With r2SCANh, we obtain for lead indium nitride (PbIn₂₆N₂₇) (space group F4̄3m, no. 216) a mass density of 7.05 g cm⁻³ and an energy above the convex hull of competing phases of 48 meV atom⁻¹.
With r²SCAN, we obtain for ReO3-type calcium hexafluorozirconate a mass density of 2.62 g cm⁻³, an energy above the convex hull of competing phases of 38 meV atom⁻¹ and a cohesive energy E_c of 5.74 eV per atom.
Calculations on MnMgSbO₆ (space group P3̄1c, no. 163) with r2SCAN+U yield a mass density of 5.10 g cm⁻³.
Calculations on intermetallic LaCr₃ (space group I4/mmm, no. 139) with r²SCAN yield a mass density of 6.60 g cm⁻³, an energy above the convex hull of competing phases of 222 meV atom⁻¹, a cohesive energy E_c of 3.38 eV per atom and a Fermi-level density of states of 0.47 per eV per atom.
With r²SCAN, we obtain for intermetallic BaPdZn₆ (space group P4/mmm, no. 123) (remark: elastically unstable) a mass density of 6.64 g cm⁻³.
Calculations on lithium hexahydridoplatinate(IV) (space group Fm3̄m, no. 225) with r²SCAN yield a mass density of 4.77 g cm⁻³, an energy above the convex hull of competing phases of -44 meV atom⁻¹ and a cohesive energy E_c of 2.96 eV per atom.
Experimentally, Ti2O3 (R-3c) has a density of 4.6 g/cm³ (hexagonal, theoretical density) and a cohesive energy of 6.7 eV per atom (heat of atomization of crystalline solid). Calculations on corundum-type titanium(III) oxide with r²SCAN yield a mass density of 4.63 g cm⁻³, an energy above the convex hull of competing phases of -21 meV atom⁻¹, a cohesive energy E_c of 6.74 eV per atom and a Fermi-level density of states of 0.22 per eV per atom.
Calculations on melt-quenched amorphous (HfO₂)₀.₈₃₇(Al₂O₃)₀.₁₆₃ with r2SCAN+rVV10 (remark: a learned potential made the glass) yield a ρ of 8.180 g cm⁻³, a Young's modulus (Y) of 170.534 GPa, an average cation coordination number of 6.066, an average bond length d_avg of 2.049 Å and an energy of formation ΔE_f of -3.607 eV per atom.
With r2SCAN+U, we obtain for Y2Mn2O5 (space group Cmcm) a mass density of 5.37 g cm⁻³ and an energy above the convex hull of competing phases of 90 meV atom⁻¹.
Calculations on CsThPd4Si2P2 (space group P4/mmm) with r²SCAN yield a mass density of 7.10 g cm⁻³, an energy above the convex hull of competing phases of 164 meV atom⁻¹, a cohesive energy E_c of 4.63 eV per atom and a Fermi-level density of states of 0.44 per eV per atom.
Calculations on Ti2Nb2In (space group C2/m) with r²SCAN yield a mass density of 7.12 g cm⁻³.
With r2SCAN+rVV10, we obtain for melt-quenched amorphous Ag₁₁Sb₃₃Te₁₇S₃₉ (at.%) (remark: a learned potential made the glass) a ρ of 5.071 g cm⁻³, a Young's modulus (Y) of 22.9 GPa, an average bond length d_avg of 2.645 Å and an energy of formation ΔE_f of -0.120 eV per atom.